First-principles data

DFT (r2SCAN) predicts that Au$_2$MgSr$_2$ [#127] has an energy above the hull (EAH) of 49 meV atom⁻¹, a cohesion energy of 3.09 eV atom⁻¹, a N(E$_F$) of 0.54 per eV per atom, a Sommerfeld constant without mass enhancement of 6.35 mJ/(mol K²), a theoretical density of 7.01 g/cm3 and a formation energy per atom including spin-orbit coupling of -0.656 eV atom⁻¹.
DFT (r2SCAN) gives FeTe$_2$Zr$_6$ [#189] a constant-volume heat capacity at 50 K of 69.3 J/(mol K), a constant-volume heat capacity at 100 K of 154.8 J/(mol K), a constant-volume heat capacity at 200 K of 203.4 J/(mol K), a constant-volume heat capacity at 298 K of 214.2 J/(mol K), a constant-volume heat capacity at 600 K of 222.3 J/(mol K) and a constant-volume heat capacity at 1000 K of 223.2 J/(mol K).
PBEsol+DMFT predicts that MoNZr [#129] has a Sommerfeld coefficient γ of 3.063 mJ/(mol K²).
DFT (r2SCAN) gives Pt-doped Cu$_4$Al (Pt on 5/16 Cu sites) (remark: it fails the test of stability) a reaction volume change ΔV/V$_0$ (elements → compound) of 1.37 %, a formation energy relative to the pure elements of -0.378 eV/atom and an E(compound) − E(competing phases) of 0.097 eV/atom.
DFT (r2SCAN) gives Ag$_5$Zr [#123] an energy above the hull (EAH) of 47 meV atom⁻¹, a cohesion energy of 3.33 eV atom⁻¹, a N(E$_F$) of 0.48 per eV per atom, a Sommerfeld constant without mass enhancement of 6.84 mJ/(mol K²) and a theoretical density of 9.64 g/cm3.
r²SCAN+rVV10 gives K3BiTe3 [P213] a constant-volume heat capacity at 50 K of 103.6 J/(mol K), a constant-volume heat capacity at 100 K of 149.8 J/(mol K), a constant-volume heat capacity at 200 K of 167.3 J/(mol K), a constant-volume heat capacity at 298 K of 171.5 J/(mol K), a constant-volume heat capacity at 600 K of 173.6 J/(mol K) and a constant-volume heat capacity at 1000 K of 174.3 J/(mol K).
DFT (r2SCAN) gives Li$_3$Nb$_6$O$_{11}$ [#164] an energy above the hull (EAH) of 121 meV atom⁻¹, a cohesion energy of 6.24 eV atom⁻¹, a N(E$_F$) of 0.04 per eV per atom, a Sommerfeld constant without mass enhancement of 1.8 mJ/(mol K²) and a theoretical density of 5.38 g/cm3.
r²SCAN+rVV10 predicts that GaP$_4$Sr$_4$ [#137] has an energy above the hull (EAH) of 77 meV atom⁻¹, a cohesion energy of 3.91 eV atom⁻¹, a N(E$_F$) of 0.57 per eV per atom, a Sommerfeld constant without mass enhancement of 12.06 mJ/(mol K²) and a theoretical density of 3.72 g/cm3.
DFT (r2SCAN) predicts that MoNb$_{14}$Pt [#123] has an energy above the hull (EAH) of 0.0 meV atom⁻¹, a cohesion energy of 6.48 eV atom⁻¹, a N(E$_F$) of 0.87 per eV per atom, a Sommerfeld constant without mass enhancement of 32.8 mJ/(mol K²), a theoretical density of 9.41 g/cm3 and a formation energy per atom including spin-orbit coupling of -0.146 eV atom⁻¹.
DFT-PBEsol gives BeSb$_2$Si [#122] a softest optical mode frequency at q = 0 (negative if unstable) of 75.37 cm⁻¹, an orientation-averaged linear thermal expansion coefficient α$_L$(300 K) of 4.939 ppm/°C, a thermodynamic Grüneisen parameter γ$_{th}$ at room temperature of 0.633, a Cp (300 K) of 85.36 J/(mol K) and an absolute entropy at 298.15 K of 114.52 J/(mol K).
DFT (r2SCAN) gives Er$_2$(C$_2$O$_4$)(HPO$_3$)$_2$·4H$_2$O [#2] a vib. entropy (50 K) of 39 J/(mol K), a vib. entropy (100 K) of 129 J/(mol K), a vib. entropy (200 K) of 303 J/(mol K), a vib. entropy (298 K) of 447 J/(mol K), a vib. entropy (600 K) of 783 J/(mol K) and a vib. entropy (1000 K) of 1086 J/(mol K).
DFT (r2SCAN) gives GdIn$_3$ [#221] an energy above the hull (EAH) of 0.0 meV atom⁻¹, a cohesion energy of 3.33 eV atom⁻¹, a N(E$_F$) of 0.46 per eV per atom, a Sommerfeld constant without mass enhancement of 4.32 mJ/(mol K²) and a theoretical density of 8.38 g/cm3.
DFT (r2SCAN) gives Ge$_4$Ir [#152] an energy above the hull (EAH) of 38 meV atom⁻¹, a cohesion energy of 4.65 eV atom⁻¹, a N(E$_F$) of 0.23 per eV per atom, a Sommerfeld constant without mass enhancement of 2.70 mJ/(mol K²), a theoretical density of 9.16 g/cm3 and a formation energy per atom including spin-orbit coupling of -0.114 eV atom⁻¹.
DFT (r2SCAN) gives AsRh$_2$Si [#26] an energy above the hull (EAH) of 44 meV atom⁻¹, a cohesion energy of 5.31 eV atom⁻¹, a N(E$_F$) of 0.15 per eV per atom, a Sommerfeld constant without mass enhancement of 1.44 mJ/(mol K²) and a theoretical density of 8.71 g/cm3.
DFT (r2SCAN) gives SnSi2 [I-4m2] a softest optical mode frequency at q = 0 (negative if unstable) of 69.81 cm⁻¹, an orientation-averaged linear thermal expansion coefficient α$_L$(300 K) of 4.143 ppm/°C, a thermodynamic Grüneisen parameter γ$_{th}$ at room temperature of 0.622, a Cp (300 K) of 64.95 J/(mol K) and an absolute entropy at 298.15 K of 79.50 J/(mol K).
DFT (r2SCAN) predicts that TiTa5Nb2 [I4/mmm] has an energy above the hull (EAH) of 31 meV atom⁻¹, a cohesion energy of 7.14 eV atom⁻¹, a N(E$_F$) of 1.38 per eV per atom, a Sommerfeld constant without mass enhancement of 25.92 mJ/(mol K²), a theoretical density of 13.2 g/cm3 and a formation energy per atom including spin-orbit coupling of 0.017 eV atom⁻¹.
r²SCAN, quasi-harmonic to first order, at constant pressure, with the electrons' part, if any gives O$_7$Si$_2$Ti$_2$ [#12] a constant-pressure heat capacity C$_p$ at room temperature computed with the r2SCAN functional of 183 J/(mol K).
DFT (r2SCAN) predicts that ordered Ba$_{2.5}$Sr$_{0.5}$Pt$_2$ [#12] has an energy above the hull (EAH) of 53 meV atom⁻¹, a cohesion energy of 4.21 eV atom⁻¹, a N(E$_F$) of 0.42 per eV per atom, a Sommerfeld constant without mass enhancement of 4.95 mJ/(mol K²), a theoretical density of 6.68 g/cm3 and a formation energy per atom including spin-orbit coupling of -0.673 eV atom⁻¹.
DFT (r2SCAN) predicts that CoSr$_5$ [#62] has an energy above the hull (EAH) of 180 meV atom⁻¹, a cohesion energy of 2.10 eV atom⁻¹, a N(E$_F$) of 0.77 per eV per atom, a Sommerfeld constant without mass enhancement of 10.86 mJ/(mol K²) and a theoretical density of 2.94 g/cm3.
r²SCAN+U predicts that FeMn$_2$O$_9$Sr$_3$ [#164] has a vib. entropy (50 K) of 15 J/(mol K), a vib. entropy (100 K) of 72 J/(mol K), a vib. entropy (200 K) of 204 J/(mol K), a vib. entropy (298 K) of 316 J/(mol K), a vib. entropy (600 K) of 549 J/(mol K) and a vib. entropy (1000 K) of 734 J/(mol K).
DFT (r2SCAN) gives CaMg$_8$Ni$_4$ [#139] an energy above the hull (EAH) of 57 meV atom⁻¹, a cohesion energy of 2.72 eV atom⁻¹, a N(E$_F$) of 0.46 per eV per atom, a Sommerfeld constant without mass enhancement of 14.0 mJ/(mol K²) and a theoretical density of 3.40 g/cm3.
DFT (r2SCAN) predicts that LaPt$_3$Sn [#107] has an energy above the hull (EAH) of 85 meV atom⁻¹, a cohesion energy of 5.73 eV atom⁻¹, a N(E$_F$) of 0.47 per eV per atom, a Sommerfeld constant without mass enhancement of 5.55 mJ/(mol K²), a theoretical density of 13.3 g/cm3 and a formation energy per atom including spin-orbit coupling of -0.854 eV atom⁻¹.
r²SCAN, harmonic, at constant volume predicts that PtSc$_3$Zn$_2$ [#164] (element: Pt) has a molar heat capacity at constant volume at 298 K (harmonic, r²SCAN) of 142.2 J/(mol K).
DFT (r2SCAN) gives Cr$_2$Mn [#139] an energy above the hull (EAH) of 30 meV atom⁻¹, a cohesion energy of 3.37 eV atom⁻¹, a N(E$_F$) of 0.45 per eV per atom, a Sommerfeld constant without mass enhancement of 3.15 mJ/(mol K²) and a theoretical density of 6.35 g/cm3.
When Na2UO4 (Pbam) is measured, the standard entropy is 166 J/(mol K) (α, 298.15 K, low-temperature calorimetry). DFT (r2SCAN) gives Na$_2$UO$_4$ (sodium monouranate) [#55] a vib. entropy (50 K) of 12.6 J/(mol K), a vib. entropy (100 K) of 44.8 J/(mol K), a vib. entropy (200 K) of 112.0 J/(mol K), a vib. entropy (298 K) of 165.2 J/(mol K), a vib. entropy (600 K) of 274.4 J/(mol K) and a vib. entropy (1000 K) of 360.5 J/(mol K).
PBEsol+DMFT gives the (100) surface of NiS2 [Pnnm] (18.1 Å film) a Sommerfeld coefficient γ of 9.420 mJ/(mol K²).
r²SCAN+U predicts that CaNi3(CO3)4 [R32] has a constant-volume heat capacity at 50 K of 40 J/(mol K), a constant-volume heat capacity at 100 K of 130 J/(mol K), a constant-volume heat capacity at 200 K of 244 J/(mol K), a constant-volume heat capacity at 298 K of 308 J/(mol K), a constant-volume heat capacity at 600 K of 410 J/(mol K) and a constant-volume heat capacity at 1000 K of 460 J/(mol K).
PBEsol+DMFT gives the (100) face of FePrSi [#129] (4.0 Å thin film) a Sommerfeld coefficient γ of 21.882 mJ/(mol K²).
PBEsol+DMFT predicts that GaPt$_2$SrTi [#119] has a Sommerfeld coefficient γ of 15.525 mJ/(mol K²).
r²SCAN, harmonic, at constant volume predicts that Hf$_2$Si$_2$Ta [#127] (element: Hf) has a molar heat capacity at constant volume at 298 K (harmonic, r²SCAN) of 111.0 J/(mol K).
DFT (r2SCAN) gives AlMgZn [#62] an energy above the hull (EAH) of 2 meV atom⁻¹, a cohesion energy of 2.34 eV atom⁻¹, a N(E$_F$) of 0.26 per eV per atom, a Sommerfeld constant without mass enhancement of 1.83 mJ/(mol K²) and a theoretical density of 3.67 g/cm3.
PBEsol+DMFT predicts that Ni$_2$RhSc [#123] has a Sommerfeld coefficient γ of 23.600 mJ/(mol K²).